Simulation summary

Nb₂CsCSe₂ in P4/mmm, #123 was studied in r²SCAN+rVV10 (remark: the magnetic order is undecided), where its net magnetic moment equals 0.0 μB per atom.